DFT results

hexagonal KZnAs (11-22) surface [P63/mmc] by DFT-r2SCAN -> surface energy 0.53 J/m²
tetragonal Mg3Sc4Hf (110) surface [P4/mmm], 9.1 Å thick layer by PET-MAD-S 1.6 (machine-learned potential) -> surface energy 1.18 J/m²
rutile NiO2 (210) surface by DFT-r2SCAN -> surface energy 1.45 J/m²
Na4MoO2N2 [P-1], (2-21) surface, ending in Na (out of Na4MoO2) over N, Na3MoO2 (out of Na4MoO2) and N by DFT-r2SCAN -> surface energy 0.77 J/m²
cubic Co3Rh (311) surface [Fm-3m] by DFT-r2SCAN -> surface energy 2.48 J/m²
CsCl-type YbRh (100) surface, terminated by a half layer of Rh, with Yb beneath by DFT-r2SCAN -> surface energy 1.85 J/m²
triclinic ordered Hf0.875Ti0.125O2 (010) surface [P1] by r²SCAN+rVV10 (remark: may be polar) -> surface energy 1.71 J/m²
rhombohedral In6Pb (41-50) surface [R-3] by DFT-r2SCAN -> surface energy 0.36 J/m²
tetragonal RhPt (110) surface [I41/amd], 9.5 Å thick layer by vdW-DF-cx (remark: doubtful: it includes the strain energy of another functional's geometry) -> surface energy 2.77 J/m²
tetragonal NbPd2 (100) surface [I4/mmm], 10.0 Å thick layer by DFT-r2SCAN -> surface energy 2.52 J/m²
hexagonal Zr6VGa2 (10-10) surface [P-62m], 19.6 Å thick layer by MACE-MPA-0 (machine-learned potential) -> surface energy 1.54 J/m²
tetragonal NdRh2P2 (101) surface [P4/nmm], terminated by a half layer of Nd, with RhP beneath by DFT-r2SCAN -> surface energy 1.24 J/m²
monoclinic NaTaTe2 (100) surface [P21/m] by r²SCAN+rVV10 -> surface energy 0.41 J/m²
tetragonal TiAu2Al (110) surface [P4/mmm], 6.5 Å thick layer by MS0 (remark: doubtful: it includes the strain energy of another functional's geometry) -> surface energy 1.32 J/m²
orthorhombic NbVCo (111) surface [Amm2] by DFT-r2SCAN -> surface energy 2.88 J/m²
orthorhombic BSCl (310) surface [Pnma] by r²SCAN+rVV10 -> surface energy 0.21 J/m²
monoclinic Se2O5 (10-2) surface [P21/c] by r²SCAN+rVV10 -> surface energy 0.22 J/m²
monoclinic Ta3Nb2VC6 (010) surface [C2/m], 9.3 Å thick layer by PET-OMat-S (machine-learned potential) -> surface energy 2.83 J/m²
cubic LiPt7 (111) surface [Fm-3m] by DFT-r2SCAN -> surface energy 1.68 J/m²
B2 TmTl (100) surface, terminated by a half layer of Tm, with Tl beneath by DFT-r2SCAN -> surface energy 1.17 J/m²
monoclinic VNbO4 (110) surface [C2/m], 3.7 Å thick layer by SevenNet-l3i5 (machine-learned potential) -> surface energy 0.56 J/m²
triclinic Li2TlMnBr6 (100) surface [P-1], 10.4 Å thick layer by DFT-PBEsol -> surface energy 0.14 J/m²
hexagonal ZrCuGa (11-20) surface [P-6m2], 8.3 Å thick layer by MACE-MPA-0 (machine-learned potential) (remark: doubtful: the cells may differ in a second way, such as a distortion that only some of them made, so their differences needn't come from the stated change) -> surface energy 1.61 J/m²
tetragonal Li4OI2 (001) surface [I4/mmm] by r²SCAN+D4 -> surface energy 0.10 J/m²
CaMg4Au2 [P42/mnm], (111) surface by DFT-r2SCAN -> surface energy 0.89 J/m²
TmPtAs [P-6m2], (0001) surface by DFT-r2SCAN -> surface energy 1.36 J/m²
monoclinic Na2ThAg2Se4 (001) surface [C2/m], 20.8 Å thick layer by r²SCAN+SOC (remark: doubtful: it includes the strain energy of another functional's geometry) -> surface energy 0.20 J/m²
tetragonal TaPd (100) surface [P4/nmm], TaPd-terminated, with TaPd beneath by DFT-r2SCAN -> surface energy 2.70 J/m²
DyFe2B2 [Fddd], (110) surface by DFT-r2SCAN -> surface energy 2.14 J/m²
Ta6O [Fddd], (010) surface by DFT-r2SCAN -> surface energy 2.30 J/m²
monoclinic CaYHf2N4 (10-1) surface [P2/m] by DFT-r2SCAN -> surface energy 1.29 J/m²
rhombohedral ZrVC2 (10-14) surface [R-3m] by DFT-r2SCAN -> surface energy 1.37 J/m²